Calculated properties

Q: What does r2SCAN meta-GGA give for Nb6W5Fe (Immm, #71)?
A: The niobium 4d density of states at the Fermi energy per eV per niobium atom is 0.38, the tungsten 5d density of states at the Fermi energy per eV per tungsten atom is 0.47 and the iron 3d density of states at the Fermi energy per eV per iron atom is 0.71.

Task: estimate the PET-OMat-S (machine-learned potential) result for SrV2O6 (C2/m, #12).
Answer: lowest zone-centre optic mode frequency (negative when imaginary) 94.53 cm⁻¹

Task: estimate the HSE06 hybrid DFT result for K2AuBr2Cl2 (Fmmm, #69).
Answer: maximum absolute site-projected moment within Au spheres 0.40 μB and maximum absolute site-projected moment within Br spheres 0.12 μB

Task: estimate the r2SCAN+rVV10 result for C23H13NO2 (P21/m, #11).
Answer: effective mass of electrons 10.00 m0

Q: What does r2SCAN+rVV10 give for Cs2CdSnSe4 (I-42m)?
A: The conduction-band density-of-states effective mass is 0.44 m0, the effective conduction band density of states (300 K) is 7.4e+18 cm^-3, the energy of the next conduction band above the lowest one is 1.44 eV, the effective mass (holes) is 1.1 m0, the hole density-of-states effective mass is 1.9 m0 and the valence band effective density of states N_v at room temperature is 6.5e+19 cm^-3.

Q: What does r2SCAN+rVV10 give for K5OCl (C2/c, #15)?
A: The K–O nearest-neighbor distance is 2.57 Å and the K–Cl nearest-neighbor distance is 3.23 Å.

Q: What does r2SCAN meta-GGA give for BaCaAu2Sn2 (P-3m1)?
A: The interband ε_2 at 0.5 eV is 14, the interband ε_2 at 0.75 eV is 15, the interband ε_2 at 1 eV is 20, the interband ε_2 at 1.25 eV is 20, the interband ε_2 at 1.5 eV is 12 and the interband ε_2 at 2 eV is 18.

Task: estimate the r2SCAN meta-GGA result for Heusler Ni2TiGa (Fm-3m).
Answer: spectral position of the reflectivity minimum 480 nm and R at the reflectance dip 44 %

Task: estimate the r2SCAN meta-GGA result for the Mo–W antisite pair in WMoO6 (Amm2, #38) (charge: 0).
Answer: formation energy of a close antisite pair 0.06 eV

Task: estimate the r2SCAN+rVV10 result for C13H14FNO6 (P-1, #2).
Answer: E_hull 338 meV/atom, cohesive energy E_c 4.80 eV atom⁻¹ and mass per unit volume 1.56 g cm⁻³

Q: What does r2SCAN with HSE06 band edges give for Tm on Ca's site in Sr2CaMoO6 (P21/c) (in the growth that favours it most) (remark: further charges may be stable; Its formation energy is below zero at every Fermi level, so either the crystal takes up this defect in bulk, or a competing phase that would limit it isn't listed)?
A: The formation energy E_f of the defect with charge +1 for a Fermi level at the top of the valence band is -3.51 eV and the formation energy E_f of the defect with charge 0 for a Fermi level at the top of the valence band is -0.33 eV.

Task: estimate the r2SCAN meta-GGA result for ScZr6N8 (Fm-3m, #225).
Answer: number of electrons in occupied 3d states per Sc atom 1.4, DOS-weighted average of E − E_F over occupied Sc 3d states -3.73 eV, number of electrons in occupied 4d states per Zr atom 2.2, DOS-weighted average of E − E_F over occupied Zr 4d states -4.04 eV, number of electrons in occupied 2p states per N atom 4.1 and DOS-weighted average of E − E_F over occupied N 2p states -4.09 eV

Task: estimate the r2SCAN with HSE06 band edges result for O vacancy in CaAl2SiO6 (Cc) (site 4a at 0.37 0.22 0.08) (remark: further charges may be stable).
Answer: number of unpaired electrons in the +2 charge state 0.00, number of unpaired electrons in the +1 charge state 1 and number of unpaired electrons in the 0 charge state 0.00

Q: What does HSE06 hybrid DFT give for Re2SCl12 (P21/m, #11)?
A: The theoretical lowest direct bandgap is 2.61 eV.

Task: estimate the MACE-MPA-0 (machine-learned potential) result for Na2Li2SrP2 (R-3m, #166).
Answer: V/N 21.1 Å³ per atom

Q: What does r2SCAN+rVV10 give for BaInCl3 (P21/m, #11)?
A: The theoretical energy band gap is 3.45 eV.

Q: What does the study of a defect (r2SCAN, against HSE06's band edges) give for a zinc interstitial (Zn_{i}) in Ag2(ClO4)(SCN) (C2/c, #15)?
A: The ΔE_f of the defect at midgap under optimal growth conditions for its formation is 4.19 eV and the interstitial formation energy at mid-gap (elemental reference) is 1.26 eV.

Task: estimate the r2SCAN meta-GGA result for Ca2MgScS4 (P2/m, #10).
Answer: electric field gradient V_zz at Mg 0.23 ×10²¹ V/m², η of the EFG at Mg 0.65, magnitude of C_Q(Mg) 1.10 MHz, highest nuclear quadrupole resonance frequency of magnesium 0.308 MHz, electric field gradient V_zz at Sc 0.63 ×10²¹ V/m² and η of the EFG at Sc 0.54

Task: estimate the r2SCAN meta-GGA result for ZrNiZn2 (Cmcm, #63).
Answer: DOS at E_F 0.60 per eV per atom

Task: estimate the r2SCAN+rVV10 result for BaGa2Se2S2 (Cccm, #66) (at 300 K).
Answer: 50% thermal conductivity accumulation frequency at 100 nm grain size 60 cm⁻¹ and 90% thermal conductivity accumulation frequency at 100 nm grain size 165 cm⁻¹

Task: estimate the LAK result for MgYPd2 (Fm-3m) (on the lattice of MgYAu2).
Answer: D(E) averaged from about 0.2 eV below to about 0.2 eV above E_F 0.513 states/eV per atom and mean Fermi velocity ⟨v_F⟩ 7.245 10⁵ m/s

Q: What does r2SCAN with HSE06 band edges give for Al on Ge's site in HfGeO4 (I41/a)?
A: The zero-phonon line for electron capture in charge state 0 is 5.05 eV, the reorganization energy for electron capture by the q = 0 defect is 1.22 eV, the mean energy of the phonons coupled to electron capture by a center of charge 0 is 55 meV, the lower bound on the Huang–Rhys factor S for electron capture in charge state 0 is 22.0, the classical electron capture barrier ΔE_b (initial charge 0) is 3.01 eV and the E_em (radiative e⁻ capture, initial charge 0) is 3.83 eV.

Q: What does r2SCAN+U+rVV10 give for RbCo2SbCl8 (R-3, #148)?
A: The E_hull is 77 meV/atom, the mass per unit volume is 3.20 g cm⁻³ and the E_form (SOC) is -1.181 eV atom⁻¹.

Q: What does r2SCAN meta-GGA give for U3NpOs2 (Cm)?
A: The V/N is 18.4 Å³ per atom.